Within SevenNet-l3i5 (machine-learned potential), Na4SiGeSO5 [Cm, no. 8] is found to have a volume of the conventional unit cell of 378.2 Å³ and a number of formula units Z of 2. Mg2CdZnSe4 [I-42m, no. 121] was studied in r2SCAN, where its volume of the conventional unit cell equals 415.0 Å³, its number of atoms in the cell equals 16 and its volume per atom equals 25.94 Å³. Sr5(PO4)3Cl [P6_3/m, no. 176] was studied in r2SCAN, where its volume of the conventional unit cell equals 610.3 Å³, its number of atoms in the cell equals 42 and its volume per atom equals 14.53 Å³. CoPt2Ni [P2/m, no. 10] was studied in PBEsol, where its volume of the conventional unit cell equals 52.23 Å³ and its number of atoms in the cell equals 4. Within LDA, Zn2GeO4 [I-42m, no. 121] is found to have a volume of the conventional unit cell (14 atoms) of 176.8 Å³. Within r2SCAN, AgSbO3 [C2/m, no. 12] is found to have a volume of the conventional unit cell (20 atoms) of 282.8 Å³. Within r2SCAN, Ba3WO6 [R-3c, no. 167] is found to have a volume of the conventional unit cell (hexagonal axes) of 1079 Å³ and a number of atoms in the cell of 60. Within LDA, antifluorite Na2Se is found to have a volume of the conventional unit cell (Z = 4) of 294.1 Å³. Within GFN1-xTB (tight binding), Si3GeSn2 [I-4m2, no. 119] is found to have a volume of the conventional unit cell (Z = 2) of 308.9 Å³ and a volume per atom of 25.75 Å³. Within r2SCAN, Ba2Gd3Bi3TeO13 [C2/m, no. 12] is found to have a volume of the conventional unit cell of 1972 Å³ and a number of atoms in the cell of 88. Within PBEsol, Mg2Hg2Te3Se [Pm, no. 6] is found to have a volume of the conventional unit cell of 256.9 Å³ and a number of formula units Z of 1. Within PET-OMat-S (machine-learned potential), LiScAuTl [F-43m, no. 216] is found to have a volume of the conventional unit cell (16 atoms) of 301.9 Å³ and a volume per atom of 18.87 Å³. chalcostibite CuSbS2 was studied in r2SCAN, where its volume of the conventional unit cell equals 335.8 Å³, its number of formula units Z equals 4 and its volume per atom equals 20.99 Å³. Within r2SCAN, Ag2MgGeS4 [Pmn2_1, no. 31] is found to have a volume of the conventional unit cell of 357.8 Å³ and a number of atoms in the cell of 16. Within r2SCAN, NiSb2 [Pa-3] is found to have a volume of the conventional unit cell (12 atoms) of 246.8 Å³. face-centered cubic Cu was studied in vdW-DF-cx, where its volume of the conventional unit cell equals 45.97 Å³ and its number of atoms in the cell equals 4. ZrAgGe2 [P4/nmm, no. 129] was studied in HSE06, where its volume of the conventional unit cell (Z = 2) equals 143.8 Å³. Ca2In2Se5 [P-3m1, no. 164] was studied in rev-vdW-DF2, where its volume of the conventional unit cell equals 258.9 Å³ and its number of formula units Z equals 1. Na2SrSiO4 [I-42m, no. 121] was studied in AM05, where its volume of the conventional unit cell (Z = 2) equals 212.3 Å³. Within LDA, antifluorite Rb2S is found to have a volume of the conventional unit cell of 427.4 Å³ and a number of atoms in the cell of 12. Cu2InGaO4 [C2/m, no. 12] was studied in PBE, where its volume of the conventional unit cell equals 208.2 Å³ and its number of formula units Z equals 2. Within PET-OMat-S (machine-learned potential), Ga4InN5 [Immm, no. 71] is found to have a volume of the conventional unit cell of 209.7 Å³, a number of atoms in the cell of 20 and a volume per atom of 10.49 Å³. Within PET-OMAD-S (machine-learned potential), Pb3C2Ge [P3m1, no. 156] is found to have a volume of the conventional unit cell (Z = 1) of 132.9 Å³. Within PET-OMAD-S (machine-learned potential), YSc4GaN6 [P-3m1, no. 164] is found to have a volume of the conventional unit cell of 136.3 Å³ and a number of formula units Z of 1. Al7P2AsSb4 [R3m, no. 160] was studied in PBEsol, where its volume of the conventional unit cell (hexagonal axes, Z = 3) equals 1080 Å³. CuGeSiO5 [Pnma, no. 62] was studied in r2SCAN+U+rVV10, where its volume of the conventional unit cell (32 atoms) equals 382.1 Å³. AuCu2AsSe4 [P-42m, no. 111] was studied in r2SCAN, where its volume of the conventional unit cell equals 167.4 Å³ and its number of atoms in the cell equals 8. Within PBE, PdCo [R-3m, no. 166] (remark: not the ground state) is found to have a volume of the conventional unit cell (hexagonal axes, 6 atoms) of 80.36 Å³ and a volume per atom of 13.39 Å³. Within HSE06, MnIrCoGe [F-43m, no. 216] is found to have a volume of the conventional unit cell of 212.2 Å³ and a number of atoms in the cell of 16. Ta2NbCo9 [P-3m1, no. 164] was studied in r2SCAN, where its volume of the conventional unit cell equals 140.2 Å³ and its number of formula units Z equals 1. Within r2SCAN, Na3PS3 [R3m] is found to have a volume of the conventional unit cell (hexagonal axes) of 458.0 Å³ and a number of formula units Z of 3. Within HSE06, Cu5AgAl6Si11P20Se4 [P1, no. 1] is found to have a volume of the conventional unit cell (Z = 1) of 908.5 Å³ and a volume per atom of 19.33 Å³.